DFT results

At the r2SCAN+U level, Na3Mn(BO3)(PO4) (P21/m) shows an E_hull of 11 meV atom⁻¹ and a ρ_calc of 3.00 g/cc.